Pd2MnSn in Fm-3m / PBE0 / Mn spin moment 4.43 μB; vs expt.: ordered moment = 4.2 μB (for Mn)
FeB-type MnB / optB86b-vdW / Mn spin moment 1.80 μB